Computed values

Formula & Space group & Functional & Remark & Result \\
\hline
pyrite-type NiS2 & Pa-3 & BEEF-vdW & - & cell volume 186.6 Å³; number of formula units Z 4 \\
SnGe$_2$SeTe$_2$ & Immm, No. 71 & PET-OMat-S (machine-learned potential) & - & unit cell volume 328.3 Å³; number of atoms in the cell 12; volume per atom 27.35 Å³ \\
Ca4GeN4 & P21/c & r2SCAN meta-GGA & - & unit cell volume (Z = 4) 553.7 Å³ \\
Ba$_4$SrSn$_5$O$_{15}$ & P4/mmm, No. 123 & r2SCAN meta-GGA & - & cell volume V 349.0 Å³; number of formula units Z 1 \\
CdCu2O3 & I-4m2 & MACE-MPA-0 (machine-learned potential) & doubtful: it relaxed to a cell whose proportions differ from the given one's by over 8% & unit cell volume (12 atoms) 156.2 Å³; volume per atom 13.02 Å³ \\
RbTlHgTe$_2$ & P2/c, No. 13 & r2SCAN+rVV10 & - & cell volume (10 atoms) 380.4 Å³; volume per atom 38.04 Å³ \\
TlGaSeTe & Amm2, No. 38 & DFT (PBE) & - & cell volume V 964.0 Å³; number of atoms in the cell 32 \\
Ti$_3$NiGa$_2$N & Fd$\bar{3}$m, No. 227 & r2SCAN meta-GGA & - & volume of the conventional unit cell (112 atoms) 1429 Å³; volume per atom 12.76 Å³ \\
MnFe3 & P2/m & DFT (PBEsol) & - & cell volume V 42.93 Å³; number of formula units Z 1 \\
Fe$_2$MnGa & Fm$\bar{3}$m, No. 225 & revPBE+D3 & - & cell volume V 178.4 Å³; number of formula units Z 4 \\
BaCa$_2$MgO & P4/mmm, No. 123 & OFR2 & - & conventional cell volume (5 atoms) 134.9 Å³ \\
Be2CdTe3 & I4/mmm & r2SCAN meta-GGA & - & conventional cell volume 276.5 Å³; number of formula units Z 2 \\
Zr$_4$SiGe$_7$ & Cm, No. 8 & DFT (PBEsol) & - & volume of the conventional unit cell 421.5 Å³; number of formula units Z 2 \\
CuFeSeS & I-4m2 & r2SCAN meta-GGA & - & conventional cell volume 649.0 Å³; number of atoms in the cell 32 \\
In$_3$PAs$_2$ & Imm2, No. 44 & DFT (PBEsol) & - & unit cell volume 327.2 Å³; number of atoms in the cell 12; volume per atom 27.27 Å³ \\
ZrO2 & P42/nmc & r2SCAN meta-GGA & - & volume of the conventional unit cell (6 atoms) 67.80 Å³ \\
W$_2$MoSe$_6$ & P$\bar{6}$m2, No. 187 & PET-OMat-S+D3(BJ) (machine-learned potential) & - & volume of the conventional unit cell (9 atoms) 184.0 Å³ \\
CaFeSb$_2$O$_6$ & R3, No. 146 & DFT-LDA & - & unit-cell volume (hexagonal axes) 383.8 Å³; number of atoms in the cell 30 \\
Sn$_5$SSe$_3$Te & R3m, No. 160 & DFT-LDA & - & unit cell volume (hexagonal axes, 30 atoms) 781.9 Å³ \\
Ti$_4$CoAg & P4/mmm, No. 123 & EAM (force field) & doubtful: it relaxed to a cell whose proportions differ from the given one's by over 8% & conventional cell volume 99.82 Å³; number of atoms in the cell 6; volume per atom 16.64 Å³ \\
TiPd2 & I4/mmm & DFT-LDA & - & volume of the conventional unit cell (6 atoms) 87.22 Å³ \\
SiC (carborundum) & Pbca, No. 61 & HSE06 hybrid DFT & - & conventional cell volume 335.4 Å³; number of formula units Z 16 \\
ZrSiC$_2$ & R3m, No. 160 & DFT (PBEsol) & - & unit-cell volume (hexagonal axes, Z = 3) 157.7 Å³ \\
WCr$_3$O$_{12}$ & Pm, No. 6 & rVV10 & - & unit-cell volume 194.9 Å³; number of atoms in the cell 16 \\